Calculated properties

According to MACE-MPA-0 (machine-learned potential), Ru2 Ta1 Zr1 (space group Fm-3m, #225) has a volume of the unit cell (16 atoms) of 269.2 Å³.
At the r2SCAN level, Ca5 Sn3 Sr1 (space group Imm2, #44) shows a volume of the unit cell (18 atoms) of 665.1 Å³.
According to MACE-MPA-0 (machine-learned potential), ordered Mn3GaSn0.5Si1.5 (space group Cmmm, #65) has a volume of the unit cell of 315.0 Å³ and a number of atoms in the cell of 24.
At the r2SCAN level, O7 Pb1 V2 (space group Pa-3, #205) shows a volume of the unit cell of 720.4 Å³ and a number of atoms in the cell of 40.
At the r2SCAN level, O3 Te1 (space group R-3c, #167) shows a volume of the unit cell (hexagonal axes, Z = 6) of 275.0 Å³.
At the PET-OMat-S (machine-learned potential) level, Hg1 Pb2 Te3 (space group P-3m1, #164) shows a volume of the unit cell (Z = 1) of 199.5 Å³ and a volume per atom of 33.24 Å³.
According to r2SCAN+U, perovskite PrMnO3 has a volume of the unit cell (Z = 4) of 244.2 Å³ and a volume per atom of 12.21 Å³.
According to r2SCAN+rVV10, C3 Hf4 Pd1 (space group R-3m, #166) has a volume of the unit cell (hexagonal axes) of 336.0 Å³ and a number of atoms in the cell of 24.